Formula	Symmetry	Case	Functional	Sommerfeld coefficient γ [mJ/(mol K²)]
NbVGe2Sb2	P4mm	-	PBEsol+DMFT	5.628
Au1 Ti3	P4/mmm, No. 123	ε_biax = +1% in the (001) plane	PBEsol+DMFT	12.976
Y2ScNi9	R-3m	-	PBEsol+DMFT	50.54
C1 Sb1 V2	P6_3/mmc, No. 194	lattice fixed to that of Ti2CSb	PBEsol+DMFT	12.292